Computed values

Q: What does DFT-HSE06 give for the Al–H complex (Al$_{Hf}$–H$_{i}$) in ordered Hf$_{0.5}$Zr$_{0.5}$O$_{2}$ (Pc, #7) (ordered alloy phase)?
A: The (0/+1) CTL above the VBM is 0.51 eV, the (0/+1) CTL below the CBM is 5.07 eV, the (−2/0) CTL above the VBM is 4.40 eV and the (−2/0) CTL below the CBM is 1.18 eV.

Task: estimate the r²SCAN with HSE06 band edges result for a K substitutional on Ba in Ag$_{2}$BaO$_{2}$ (I4$_{1}$/amd, #141).
Answer: (−1/0) CTL above the VBM 0.06 eV and (−1/0) CTL below the CBM 3.00 eV

Task: estimate the r²SCAN with HSE06 band edges result for a Cu-on-Ge antisite in monoclinic copper germanium sulphide (remark: further charges may be stable).
Answer: (−1/0) CTL above the VBM 0.23 eV, (−1/0) CTL below the CBM 0.96 eV, (−2/−1) CTL above the VBM 0.57 eV and (−2/−1) CTL below the CBM 0.62 eV

Q: What does r²SCAN+rVV10 with HSE06 band edges give for a Pm substitutional on Na in Na$_{2}$SiO$_{2}$(OH)$_{2}$·4H$_{2}$O (P$\bar{1}$, #2) (site multiplicity 2, Wyckoff letter i, coordinates 0.13, 0.31, 0.16) (remark: further charges may be stable; 4f levels left out)?
A: The (0/+2) CTL above the VBM is 3.80 eV and the (0/+2) CTL below the CBM is 2.61 eV.